Simulation summary

At the r²SCAN+rVV10 level, Pr2Nd2NCl5 (C2/m) shows an energy above hull of 1 meV/atom, a states at Fermi level of 0.03 per eV per atom, an unenhanced Sommerfeld coefficient of 0.8 mJ/(mol K²) and a density of 5.06 g/cm³.
According to DFT-r2SCAN, V₂Ni₃Pd₄ (No. 12) has an energy above hull of 72 meV/atom, a cohesive energy of 4.58 eV/atom, a states at Fermi level of 0.84 per eV per atom, an unenhanced Sommerfeld coefficient of 17.73 mJ/(mol K²) and a density of 10 g/cm³.
At the DFT-r2SCAN level, Ba₂IrO₄ (No. 139) shows an energy above hull of 14 meV/atom, a cohesive energy of 5.35 eV/atom, a states at Fermi level of 0.38 per eV per atom, an unenhanced Sommerfeld coefficient of 6.23 mJ/(mol K²), a density of 8.20 g/cm³ and a formation energy with spin-orbit coupling of -2.150 eV/atom.
According to DFT-r2SCAN, Y₆ZnIn (No. 139) has an energy above hull of 54 meV/atom, a cohesive energy of 3.81 eV/atom, a states at Fermi level of 0.51 per eV per atom, an unenhanced Sommerfeld coefficient of 9.60 mJ/(mol K²) and a density of 5.10 g/cm³.
At the DFT-r2SCAN level, WNi₉Al₂ (No. 123) shows an energy above hull of 0.0 meV/atom, a cohesive energy of 5.07 eV/atom, a states at Fermi level of 0.24 per eV per atom, an unenhanced Sommerfeld coefficient of 6.7 mJ/(mol K²), a density of 9.50 g/cm³ and a formation energy with spin-orbit coupling of -0.312 eV/atom.
According to DFT-r2SCAN, Y₇Rh₂Se₂ (No. 44) has an energy above hull of 14 meV/atom, a cohesive energy of 5.17 eV/atom, a states at Fermi level of 0.57 per eV per atom, an unenhanced Sommerfeld coefficient of 14.7 mJ/(mol K²) and a density of 5.92 g/cm³.
According to DFT-r2SCAN, Y₃CuGa₁₂ (No. 123) has an energy above hull of 97 meV/atom, a cohesive energy of 3.52 eV/atom, a states at Fermi level of 0.28 per eV per atom, an unenhanced Sommerfeld coefficient of 10.7 mJ/(mol K²) and a density of 6.62 g/cm³.
At the DFT-r2SCAN level, CaLa2Cu2Zn2Si4 (Immm) shows an energy above hull of 47 meV/atom, a cohesive energy of 4.15 eV/atom, a states at Fermi level of 0.36 per eV per atom, an unenhanced Sommerfeld coefficient of 9.2 mJ/(mol K²) and a density of 5.28 g/cm³.